First-principles data

RPBE predicts that the (010) surface of Ni2RuZnGa2 (Cmmm) has a H adsorption energy (RPBE) of -0.31 eV, a CH3 adsorption energy (RPBE) of 0.88 eV and an energy of adsorption of H minus that of CH3 using the Hammer–Hansen–Nørskov revised PBE (RPBE) functional of -1.19 eV.
r2SCAN predicts that trigonal Cu15Mg6Li15Sb4 (P-3m1) has a formation energy per atom of -0.34 eV/atom.
PBEsol+DMFT at 600 K predicts that rhombohedral chromium triiodide (R-3) has a magnetic-ion character at the poorer band edge in DMFT, set to 0 if gapless or if a wide band determines the gap of 40 % and a DMFT lasting moment m averaged over the Cr sites of 3.3 μ_B.
r2SCAN predicts that orthorhombic SnCs2Sb2 (Ibam) has a volume per atom of 48.1 A^3/atom.
r2SCAN+rVV10 predicts that orthorhombic BrCl2 (Cmce) has a Cl EFG V_zz of 54.40 10²¹ V/m², an EFG asymmetry parameter η at Cl of 0.07, a chlorine-35 nuclear quadrupole resonance (NQR) frequency of 53.77 MHz and a ³⁵Cl quadrupolar coupling constant C_Q of 107.47 MHz.
r2SCAN+rVV10 predicts that YAcBr6 (P-6) has a volume per atom of 30.8 A^3/atom.
G0W0 from r2SCAN predicts that hexagonal TiAlKO4 (P6_3) has a smallest vertical quasi-particle gap at the G₀W₀ level with an r²SCAN reference of 7.21 eV and a direct QP gap minus fundamental QP gap (G_0W_0 from r2SCAN) of 0.01 eV.
r2SCAN gives cubic RhNiSr2O6 (Fm-3m) a formation energy per atom of -1.83 eV/atom.